First-principles data

formula & space group & method & remark & highest optical phonon frequency at Γ [cm⁻¹] \\
\hline
ScMoN3 & Pmc21, #26 & DFT-HSE06 & without LO-TO splitting & 955 \\